{"compound": "F-43m ZnSe(100) on Cmcm AgCuS(010)", "method": "r2SCAN+rVV10", "W_sep [J/m2]": 1.15, "shortest distance across the interface [Å]": 2.23, "interfacial dipole [eV]": -0.21}
{"compound": "P3121 Se (10-10)/R-3c InBO3 (10-11) interface", "method": "r2SCAN+rVV10", "W_sep [J/m2]": 0.44, "shortest distance across the interface [Å]": 2.71, "interfacial dipole [eV]": -0.68}
{"compound": "Pd (001) in contact with CuAl2-type Mo2B (101)", "method": "r2SCAN+rVV10", "W_sep [J/m2]": 4.82, "W_ad (capped at 2γ_metal) [J/m2]": 4.20, "wetting angle [deg]": 0, "interface spacing [Å]": 1.81}
{"compound": "two-layer KF(H2O)2", "method": "r2SCAN+rVV10", "work of separation W_sep [J/m2]": 0.778, "shear stiffness [GPa/nm]": 47.2, "interlayer gap between outermost atomic planes [Å]": 0.321}
{"compound": "Fm-3m Ag (100)/P-3m1 La2O2S (0001) interface", "method": "r2SCAN+rVV10", "remark": "this method failed a lab check: work of separation", "W_sep [J/m2]": 0.75}
{"compound": "P63/mmc CaIn2P2(0001) on P212121 BaSiO3(001)", "method": "r2SCAN+rVV10", "W_sep [J/m2]": 0.687, "shortest distance across the interface [Å]": 2.19, "interfacial dipole [eV]": 2.02}
{"compound": "Fdd2 Sr3P4(010) on R-3c Ba3W2O9(11-23)", "method": "r2SCAN+rVV10", "W_sep [J/m2]": 0.872, "shortest distance across the interface [Å]": 2.51, "interfacial dipole [eV]": 0.222}
{"compound": "I4/mmm La2O2Te(101) on Fm-3m SrF2(111)", "method": "r2SCAN+rVV10", "W_sep [J/m2]": 0.480, "shortest distance across the interface [Å]": 2.60, "interfacial dipole [eV]": -0.305}
{"compound": "I41/a SrZnF4 (112)/Fd-3m Ge (111) interface, lattice match 2", "method": "r2SCAN+rVV10", "W_sep [J/m2]": 0.948, "shortest distance across the interface [Å]": 1.84, "interfacial dipole [eV]": 0.103}
{"compound": "Pbcn W2C (111)/Fddd TiGe2 (111) interface", "method": "r2SCAN+rVV10", "W_sep [J/m2]": 3.57, "shortest distance across the interface [Å]": 2.54, "ΔΦ (W2C relative to TiGe2) [eV]": -0.02}
{"compound": "Sn (100) in contact with sinoite-type Si2N2O (010)", "method": "r2SCAN+rVV10", "remark": "this method failed its lab check", "W_sep [J/m2]": 1.23, "W_ad (capped at 2γ_metal) [J/m2]": 1.19, "wetting angle [deg]": 0}
{"compound": "C2/c Cu6Sn5 (110)/Pnma Ru4Si3 (001) interface", "method": "r2SCAN+rVV10", "W_sep [J/m2]": 3.07, "shortest distance across the interface [Å]": 2.40, "ΔΦ (Cu6Sn5 relative to Ru4Si3) [eV]": -0.235}